First-principles data

Cs4Au2AsP (Amm2) by PBEsol => cell volume V (16 atoms) 544.7 Å³, volume per atom 34.04 Å³
Sr2ZrTiO6 (I4/m) by SevenNet-l3i5 (machine-learned potential) => volume of the unit cell 266.1 Å³, number of atoms in the cell 20